Simulation summary

Task: estimate the r2SCAN+U result for Mg7NiO8 [P4/mmm].
Answer: per-axis rms displacement of Mg atoms from equilibrium at 298 K 0.063 Å, per-axis rms displacement of Ni atoms from equilibrium at 298 K 0.058 Å and per-axis rms displacement of O atoms from equilibrium at 298 K 0.063 Å

Q: What does DFT-r2SCAN give for ZrMnP [Pnma]?
A: The per-axis rms displacement of Zr atoms from equilibrium at 298 K is 0.057 Å, the per-axis rms displacement of Mn atoms from equilibrium at 298 K is 0.063 Å and the per-axis rms displacement of P atoms from equilibrium at 298 K is 0.062 Å.

Task: estimate the r2SCAN+U result for BaMn2V2O8 [I4_1/acd].
Answer: per-axis rms displacement of Ba atoms from equilibrium at 298 K 0.102 Å, per-axis rms displacement of Mn atoms from equilibrium at 298 K 0.083 Å, per-axis rms displacement of V atoms from equilibrium at 298 K 0.076 Å and per-axis rms displacement of O atoms from equilibrium at 298 K 0.098 Å

Q: What does DFT-r2SCAN give for Ba2Cu2CoO2S2 [I4/mmm]?
A: The per-axis rms displacement of Ba atoms from equilibrium at 298 K is 0.084 Å, the per-axis rms displacement of Cu atoms from equilibrium at 298 K is 0.138 Å, the per-axis rms displacement of Co atoms from equilibrium at 298 K is 0.079 Å, the per-axis rms displacement of O atoms from equilibrium at 298 K is 0.098 Å and the per-axis rms displacement of S atoms from equilibrium at 298 K is 0.095 Å.

Q: What does DFT-r2SCAN give for Sr4RuO6 [R-3c]?
A: The per-axis rms displacement of Sr atoms from equilibrium at 298 K is 0.079 Å, the per-axis rms displacement of Ru atoms from equilibrium at 298 K is 0.058 Å and the per-axis rms displacement of O atoms from equilibrium at 298 K is 0.085 Å.

Task: estimate the DFT-r2SCAN result for Sm3CuSiS7 [P6_3].
Answer: per-axis rms displacement of Sm atoms from equilibrium at 298 K 0.083 Å, per-axis rms displacement of Cu atoms from equilibrium at 298 K 0.104 Å, per-axis rms displacement of Si atoms from equilibrium at 298 K 0.079 Å and per-axis rms displacement of S atoms from equilibrium at 298 K 0.086 Å

Task: estimate the r2SCAN+U result for SrFe(PO4)F2 [P2_1/c].
Answer: per-axis rms displacement of Sr atoms from equilibrium at 298 K 0.106 Å, per-axis rms displacement of Fe atoms from equilibrium at 298 K 0.073 Å, per-axis rms displacement of P atoms from equilibrium at 298 K 0.071 Å, per-axis rms displacement of O atoms from equilibrium at 298 K 0.099 Å and per-axis rms displacement of F atoms from equilibrium at 298 K 0.099 Å

Q: What does r2SCAN+U+rVV10 give for CsFeI3 [C2/c]?
A: The per-axis rms displacement of Cs atoms from equilibrium at 298 K is 0.200 Å, the per-axis rms displacement of Fe atoms from equilibrium at 298 K is 0.153 Å and the per-axis rms displacement of I atoms from equilibrium at 298 K is 0.161 Å.

Q: What does r2SCAN+rVV10 give for SnSbSe3 [P21/m]?
A: The per-axis rms displacement of Sn atoms from equilibrium at 298 K is 0.126 Å, the per-axis rms displacement of Sb atoms from equilibrium at 298 K is 0.122 Å and the per-axis rms displacement of Se atoms from equilibrium at 298 K is 0.125 Å.

Q: What does DFT-r2SCAN give for ZrCu5 [F-43m]?
A: The per-axis rms displacement of Zr atoms from equilibrium at 298 K is 0.076 Å and the per-axis rms displacement of Cu atoms from equilibrium at 298 K is 0.084 Å.

Task: estimate the r2SCAN+U result for Ca3CoRhO6 [P-1].
Answer: per-axis rms displacement of Ca atoms from equilibrium at 298 K 0.079 Å, per-axis rms displacement of Co atoms from equilibrium at 298 K 0.096 Å, per-axis rms displacement of Rh atoms from equilibrium at 298 K 0.058 Å and per-axis rms displacement of O atoms from equilibrium at 298 K 0.091 Å

Q: What does DFT-r2SCAN give for NaTbS2 [R-3m]?
A: The per-axis rms displacement of Na atoms from equilibrium at 298 K is 0.131 Å, the per-axis rms displacement of Tb atoms from equilibrium at 298 K is 0.085 Å and the per-axis rms displacement of S atoms from equilibrium at 298 K is 0.089 Å.